Simulation summary

PET-OMat-S (machine-learned potential) gives ScVFe2C (#123) a cell volume (5 atoms) of 60.04 Å³. OFR2 gives TaFe4Pd (F-43m) a volume of the conventional unit cell of 297.8 Å³ and a number of atoms in the cell of 24. r²SCAN gives NiRh2Be6 (#164) a volume of the conventional unit cell of 169.6 Å³ and a number of atoms in the cell of 18. r²SCAN+rVV10 gives LiCoP (#189) a unit cell volume (Z = 3) of 101.6 Å³ and a volume per atom of 11.29 Å³. HSE03 gives SrNiAuGa (#160) a cell volume (hexagonal axes) of 262.8 Å³ and a number of atoms in the cell of 12. r²SCAN predicts that Dy6TlSi2 (#71) has a cell volume V of 941.0 Å³ and a number of atoms in the cell of 36. r²SCAN gives wurtzite mercury selenide a unit-cell volume of 118.9 Å³ and a number of atoms in the cell of 4. r²SCAN predicts that Sc2SeI2 (#164) has a conventional cell volume of 144.0 Å³ and a number of atoms in the cell of 5.